First-principles data

Cd2 Cl7 K3 in I4/mmm, no. 139; DFT-LDA; cell volume: 653.7 Å³; number of formula units Z: 2; volume per atom: 27.24 Å³
rock-salt TiN in Fm-3m; DFT-LDA; cell volume: 72.97 Å³; number of formula units Z: 4; volume per atom: 9.121 Å³
Hf1 Pb5 Ta1 Te1 in P4/nmm, no. 129; DFT (PBEsol); cell volume: 436.3 Å³; number of formula units Z: 2
H6 Na2 Pt1 in Fm-3m, no. 225; PET-OMAD-S+D3(BJ) (machine-learned potential); cell volume: 353.6 Å³; number of formula units Z: 4
Cs4(CN)I3 in R3m; r2SCAN meta-GGA; cell volume (hexagonal axes, 27 atoms): 1140 Å³; volume per atom: 42.22 Å³
Ta2O3Se in P3m1; DFT-LDA; cell volume (6 atoms): 82.89 Å³
O4 Sr1 Ta2 in Pbcm, no. 57; HSE06 hybrid DFT; cell volume (Z = 4): 371.0 Å³
rock-salt zinc oxide in Fm-3m, no. 225; DFT (PBEsol); cell volume (8 atoms): 77.63 Å³
NaAgAl2S2Te2 in C2; HSE06 hybrid DFT; cell volume: 424.6 Å³; number of formula units Z: 2
VSTe in P-6m2; HSE06+D3(BJ); cell volume (6 atoms): 117.6 Å³
Al5 Ir1 in C2/m, no. 12; DFT (PBE); cell volume (12 atoms): 183.4 Å³
AlAsO4 (aluminum arsenate) in I41/amd, no. 141; r2SCAN meta-GGA; cell volume (Z = 4): 235.4 Å³; volume per atom: 9.807 Å³
Sb2 Si1 Zr6 in P-62m, no. 189; r2SCAN meta-GGA; cell volume: 195.7 Å³; number of formula units Z: 1
Ir1 S1 Zr3 in Cmcm, no. 63; r2SCAN meta-GGA; cell volume: 395.4 Å³; number of formula units Z: 4
TlAsTe2 in R-3m; SevenNet-l3i5 (machine-learned potential); cell volume (hexagonal axes): 379.5 Å³; number of formula units Z: 3
Al1 Ga2 P3 in P3m1, no. 156; r2SCAN+D4; cell volume: 120.7 Å³; number of atoms in the cell: 6; volume per atom: 20.12 Å³